Computed values

orthorhombic lithium vanadium nitride LiVN<sub>2</sub> in Pna2<sub>1</sub> by DFT (r2SCAN) -> E<sub>form</sub> -1.0 eV/atom